Calculated properties

tetragonal Bi2 Mg1 P2 Pt7 in I4/mmm | r²SCAN | colour CIELAB (L*): 83 | colour CIELAB (a*): 0.00 | colour CIELAB (b*): 1 | colour CIELAB (C*): 1
tetragonal Ba1 Cu2 O2 in I41/amd, at T = 300 K | r²SCAN | lattice thermal conductivity (a): 3.2 W/(m K) | lattice thermal conductivity (b): 3.2 W/(m K) | lattice thermal conductivity (c): 2.3 W/(m K)
tetragonal Fe4 Ir5 Rh4 in I4/m | r²SCAN | energy of formation: -0.10 eV per atom
cubic Bi1 Rh1 S1 in P213 | HSE | calculated band gap: 0.97 eV
Pt(111)/SrMg2Bi2(0001) stack | r2SCAN+rVV10 | shortest distance across: 2.59 Å | interface dipole: 2.50 eV
crystalline IrMo on HfSiO4 | r²SCAN (remark: a learned potential made the glass) | work function of the parted electrode: 4.855 eV | unrelaxed work of separation: 1.763 J/m²
orthorhombic Bi2 Te1 Y3 in Immm | r2SCAN+rVV10 | calculated band gap: 0.00 eV
CuInTeS in R3m, holes | HSE06 with spin–orbit coupling | Seebeck coefficient at 300 K (doping 1e+18 per cm³): -23 μV/K | Seebeck coefficient at 300 K (doping 1e+19 per cm³): -24 μV/K | Seebeck coefficient at 300 K (doping 1e+20 per cm³): -25 μV/K | Seebeck coefficient at 300 K (doping 1e+21 per cm³): 27 μV/K